DFT results

With DFT-PBEsol, we obtain for MnP-type palladium monosilicide [Pnma, no. 62] ((001)-plane biaxial strain: -1%) a lowest zone-center optical phonon frequency (negative if imaginary) of 98.55 1/cm.

With DFT-r2SCAN, we obtain for BaIn₂ [Imma, no. 74] a lowest zone-center optical phonon frequency (negative if imaginary) of 61.52 1/cm.

Calculations on Rh₃P₃I₅Br [P31m, no. 157] with rVV10 yield a lowest zone-center optical phonon frequency (negative if imaginary) of 40.91 1/cm.

Calculations on MgNiTh₂N₄ [Pmm2, no. 25] (+3% shear deformation between [001] and [100]) with DFT-PBEsol yield a lowest zone-center optical phonon frequency (negative if imaginary) of 71.23 1/cm.

With DFT-HSE06, we obtain for HfZr₂Cu [P4/mmm, no. 123] a lowest zone-center optical phonon frequency (negative if imaginary) of 99.79 1/cm.

Calculations on K₂ZnSe₂ [Ibam, no. 72] with DFT-HSE06 yield a lowest zone-center optical phonon frequency (negative if imaginary) of 63.80 1/cm.

Calculations on Lu2TaN3O [Immm] with HISS yield a lowest zone-center optical phonon frequency (negative if imaginary) of -242.7 1/cm.

With DFT-HSE06, we obtain for Li₂Al [Cmmm, no. 65] a lowest zone-center optical phonon frequency (negative if imaginary) of 104.8 1/cm.

Calculations on ordered K₀.₅Na₀.₅AlGe [P4mm, no. 99] (under 8 GPa pressure) with DFT-PBEsol yield a lowest zone-center optical phonon frequency (negative if imaginary) of 79.39 1/cm.

Calculations on ordered Cs₀.₅K₀.₅CdAs₀.₂₅P₀.₇₅ [Cm, no. 8] (under 2 GPa pressure) with DFT-HSE06 yield a lowest zone-center optical phonon frequency (negative if imaginary) of 46.45 1/cm.

Calculations on ordered IrSbSe₀.₇₅S₀.₂₅ [R3, no. 146] with PET-OMAD-S (machine-learned potential) yield a lowest zone-center optical phonon frequency (negative if imaginary) of 95.36 1/cm.

Calculations on Cu3PSe4 [P-43m] with DFT-PBEsol yield a lowest zone-center optical phonon frequency (negative if imaginary) of 58.13 1/cm.